Simulation summary

| compound | symmetry | method | remark | highest zone-center phonon [cm⁻¹] |
|---|---|---|---|---|
| rhombohedral PtSrSi2 | R-3m | PBEsol | without LO-TO splitting | 302 |